{"compound": "EuLu2Se4", "space_group": "Pnma", "method": "r2SCAN+rVV10", "n(Se 4p) per atom summed over filled states": 4.7, "band center ε_4p − E_VBM of occupied Se states [eV]": -3.64}
{"compound": "PtNi3Si2", "space_group": "P-6m2", "method": "r2SCAN", "lattice parameter a [Å]": 3.998, "lattice parameter c [Å]": 5.151, "density ρ [g/cm^3]": 9.950, "mean nearest-neighbour (NN) spacing [Å]": 2.351, "shortest bond length from Pt to its first coordination sphere [Å]": 2.308, "maximum distance from Pt to its first-shell neighbors [Å]": 2.678}
{"compound": "K(H3PO4)(H2PO4)", "space_group": "P21/c, no. 14", "method": "r2SCAN", "c_V(298 K) [J/(g K)]": 0.861}
{"compound": "Mg5SiSb2", "space_group": "R-3m, no. 166", "method": "r2SCAN+rVV10", "bulk modulus K [GPa]": 51}
{"compound": "wolframite indium orthotantalate", "space_group": "P2/c, no. 13", "system": "In antisite on the Ta site, under the most favorable growth conditions for the defect", "method": "r2SCAN with HSE06 band edges", "remark": "further charges may be stable", "formation energy with the Fermi level at midgap [eV]": 1.52}
{"compound": "Ca8IrIn2", "space_group": "C2/m", "method": "r2SCAN", "interband part of Im ε(ω) at a photon energy of 3 eV": 6.3, "interband part of Im ε(ω) at a photon energy of 5 eV": 3.8}
{"compound": "Cu2InAlSe3S", "space_group": "P1", "method": "r2SCAN", "Kurtz–Perry effective second-harmonic generation coefficient d_KP [pm/V]": 25.9, "largest second-harmonic generation d coefficient for all-parallel polarisations [pm/V]": 46.2, "Miller coefficient [pm/V]": 0.074}
{"compound": "Pnma Ba3GeO(010) on C2/c BiVO4(010)", "method": "r2SCAN+rVV10", "work of separation [J/m^2]": 1.21, "minimum interfacial distance [Å]": 2.13, "potential step due to the interface dipole [eV]": -2.69}
{"compound": "Pd3CuAg2 intermetallic", "space_group": "P-3m1, no. 164", "method": "SevenNet-0 (machine-learned potential)", "formation energy from the elements [eV per atom]": -0.03}
{"compound": "ScGaAl2N4", "space_group": "Cm", "method": "LDA", "theoretical band gap E_g [eV]": 3.06}
{"compound": "α-titanium", "space_group": "P63/mmc, no. 194", "method": "r2SCAN", "NN Ti–Ti separation [Å]": 2.87}
{"compound": "Ca2Ga6SiGe", "space_group": "Amm2, no. 38", "method": "PBEsol", "mean density of states in a window of roughly ±0.2 eV centred on E_F [states/eV per atom]": 0.257}
{"compound": "Sr2Pb2HoCu3O8", "space_group": "P21/c, no. 14", "method": "r2SCAN", "stiffness coefficient c11 [GPa]": 177, "stiffness coefficient c12 [GPa]": 52.9, "stiffness coefficient c13 [GPa]": 51.7, "stiffness coefficient c22 [GPa]": 214, "stiffness coefficient c23 [GPa]": 76.9, "stiffness coefficient c33 [GPa]": 209}
{"compound": "cubic TiRu(110) on a cubic BaSnO3(100) substrate", "method": "r2SCAN+rVV10", "remark": "this method failed a lab check: work of separation", "work of separation [J/m^2]": 3.12}
{"compound": "C9H11N3O2", "space_group": "P-1, no. 2", "method": "r2SCAN+rVV10 shifted to the HSE06 gap", "refractive index n at 46° from [010] (λ = 589 nm)": 1.51, "refractive index n at 47° from [010] (λ = 589 nm)": 1.80, "principal refractive index at 589 nm (axis inclined 11° to c)": 1.88}
{"compound": "K2LiAgBr2Cl2", "space_group": "Pmm2, no. 25", "method": "PBEsol", "directional harmonic mean hole mass ⟨1/m_h*⟩⁻¹ [m_e]": 1.082, "median photon energy hν for optical transitions [eV]": 8.358}
{"compound": "SrCa2LaPt intermetallic", "space_group": "P4/mmm, no. 123", "method": "r2SCAN", "hyperbolic bandwidth [eV]": 0.00, "interband ε_2 averaged over 800–2500 nm": 27}
{"compound": "cesium rubidium palladium selenide CsRbPdSe2", "space_group": "C2/m, no. 12", "method": "HSE06", "volume per atom [Å^3/atom]": 31.4}
{"compound": "magnesium tungsten oxide Mg3WO6", "space_group": "P21/c, no. 14", "method": "r2SCAN", "electron effective mass in a direction tilted 11 degrees from the a axis [m_e]": 1.4, "electron effective mass at 11° from c* [m_e]": 1.6, "electron effective mass along b [m_e]": 2.5}
{"compound": "Gd2TeS2", "space_group": "P-3m1, no. 164", "method": "r2SCAN+rVV10", "electron band mass [m_e]": 1.60}
{"compound": "cadmium(II) selenide (CdSe)", "space_group": "P63mc, no. 186", "method": "HSE06", "largest eigenvalue of the κ_l tensor at 300 K (HSE06 + BTE) [W/(m K)]": 7.61}
{"compound": "Cs4AgI3", "space_group": "Cmmm", "system": "at 2 GPa", "method": "MACE-MPA-0 (machine-learned potential)", "volume per atom [Å^3/atom]": 49.3}
{"compound": "AlGeTe3", "space_group": "P-31m", "method": "r2SCAN+rVV10", "formation energy from the elements [eV per atom]": -0.29}
{"compound": "tristrontium tungstate (Sr3WO6)", "space_group": "R-3, no. 148", "system": "vanadium atom occupying a W lattice site, Wyckoff site 3a, x = 0, y = 0, z = 0", "method": "r2SCAN with HSE06 band edges", "remark": "further charges may be stable", "emission FWHM at 300 K for electron capture in charge state 0 [eV]": 0.71}